rock-salt MgSe [Fm-3m]
functional: MACE-MPA-0+D3(BJ) (machine-learned potential)
cell volume: 159.1 Å³
number of atoms in the cell: 8
volume per atom: 19.88 Å³